Computed values

According to hybrid DFT (HSE06), a CdS4Y2 thiospinel(100) slab (terminated by half a layer of Cd over Y2S4, from the bulk band edges) has a surface electron affinity of 4.07 eV.